When an interstitial zinc atom (Znᵢ) in ceria (CeO₂) (in the growth environment that most promotes this defect) is calculated with r2SCAN with HSE06 band edges (remark: further charges may be stable), the formation energy with Fermi level in mid gap is 0.59 eV. We ran r2SCAN+rVV10 with HSE06 band edges on bromine-site oxygen (O_Br) in Cs₃Bi₂Br₉ perovskite (3e site at (0.5, 0, 0), most favorable growth conditions for the defect) and found that its formation energy with Fermi level in mid gap is 1.39 eV. When magnesium-site vanadium in wurtzite-derived Mg₂SbN₃ (equilibrated with the crystal's decomposition phases) is calculated with r2SCAN with HSE06 band edges (remark: further charges may be stable), the formation energy with Fermi level in mid gap is 2.10 eV. We ran r2SCAN with HSE06 band edges on Si on B's site in NaPbB5O9 in P21/c (site 4e at 0.33 0.11 0.73, in the growth that favours it most) (remark: further charges may be stable) and found that its formation energy with Fermi level in mid gap is 0.80 eV. When an interstitial iron atom (Feᵢ) in zinc-blende InAs (in the growth environment that most promotes this defect) is calculated with r2SCAN+rVV10 with HSE06 band edges (remark: further charges may be stable), the formation energy with Fermi level in mid gap is 1.55 eV. We ran r2SCAN with HSE06 band edges on an yttrium-on-gallium antisite (Y_Ga) in Sr₆Y₂Ga₄O₁₅ in #5 (growth environment most conducive to this defect, lattice site 4c (0.01, 0.51, 0.23)) and found that its formation energy with Fermi level in mid gap is 0.82 eV. We ran r2SCAN with HSE06 band edges on interstitial La in La2Ti2O7 in P21 (in the growth that favours it most) (remark: further charges may be stable) and found that its formation energy with Fermi level in mid gap is -1.20 eV. We ran r2SCAN with HSE06 band edges on an interstitial hydrogen atom (Hᵢ) in Al₁₁O₁₅N in #1 (in the growth environment that most promotes this defect) (remark: further charges may be stable) and found that its formation energy with Fermi level in mid gap is 0.96 eV.